When Ba4Zn5As4O3 (I-4m2) is calculated with HSE, the calculated smallest valence-to-conduction band separation at the same k-point is 0.89 eV.